Computed values

At the Stillinger-Weber (force field) level, triclinic Cd4Zn2Se2Te3S (space group P1, No. 1) (ε_biax = -1% in the (100) plane) shows a lowest zone-centre optic mode frequency (negative when imaginary) of 65.48 cm^-1.

At the SevenNet-0+D3(BJ) (machine-learned potential) level, rhombohedral CdZn3GeO6 (space group R3m, No. 160) shows a lowest zone-centre optic mode frequency (negative when imaginary) of 37.91 cm^-1.

According to DFT-HSE06, tetragonal B2NP (space group P-4m2, No. 115) has an incompressibility of 247 GPa.

At the r2SCAN+D3(BJ)-ATM level, cubic Cs2NaAlBr6 (space group Fm-3m, No. 225) shows a lowest zone-centre optic mode frequency (negative when imaginary) of 30.58 cm^-1, a direction-averaged optical dielectric constant of 3.083, an orientationally averaged refractive index in the long-wavelength limit of 1.756 and a birefringence (ne − no) of 0.000.

According to r2SCAN+rVV10, rhombohedral Tl2AgScCl6 (space group R-3, No. 148) has a ΔHf of -1.65 eV/atom.

At the DFT-r2SCAN level, full-Heusler Ru2TiAl shows an imaginary part of the interband dielectric function at 0.5 eV of 38, an imaginary part of the interband dielectric function at 0.75 eV of 6.4, an imaginary part of the interband dielectric function at 1 eV of 20, an imaginary part of the interband dielectric function at 1.25 eV of 11, an imaginary part of the interband dielectric function at 1.5 eV of 5.2 and an imaginary part of the interband dielectric function at 2 eV of 18.

At the r2SCAN+rVV10 level, the (100) surface of gamma-CuI (space group F-43m) (remark: may be polar) shows a surface energy of 1.11 J/m2.

At the DFT-HSE06 level, triclinic NaOs2Br8 (space group P-1, No. 2) shows a calculated direct band gap of 0.95 eV.

At the r2SCAN+rVV10 level, LaMg2(111) [Fd-3m] grown on Ta3N5(001) [Cmcm] shows a shortest distance across the interface of 2.19 Å and an interfacial dipole shift of 0.00399 eV.

At the DFT-r2SCAN level, tetragonal Cd2TeSe (space group P-4m2, No. 115) shows a volumetric mass density of 5.61 g/cc, an energy above the lowest-energy combination of other phases of 15 meV per atom and an E_coh per atom of 2.39 eV/atom.

At the r2SCAN+D3(BJ) level, a 2D form of monoclinic Pt2S3Se (space group Cm, No. 8) (2L) shows a calculated Eg^dir of 1.357 eV.

At the DFT-r2SCAN level, a hexagonal GaAl2N3(11-21) slab (space group P6_1, No. 169) (remark: may be polar) shows a surface energy of 2.69 J/m2.

At the DFT-r2SCAN level, tetragonal Ba2AuAl7 (space group P-4m2, No. 115) shows an average volume per atom of 23.3 A^3/atom.

At the DFT-r2SCAN level, Mg2Pd4SnSb (space group R-3m) shows a maximum ρλ over the transport axes of 11.7 ×10⁻¹⁶ Ω m².

At the DFT-r2SCAN level, tetragonal NiPd2Zn3 (space group P4/mmm, No. 123) shows a mean Bader basin volume V_Bader of Ni of 12.5 Å³, a mean Bader basin volume V_Bader of Pd of 16.4 Å³ and a mean Bader basin volume V_Bader of Zn of 11.2 Å³.

According to AM05, tetra-auricupride (AuCu) has a lowest zone-centre optic mode frequency (negative when imaginary) of 143.4 cm^-1.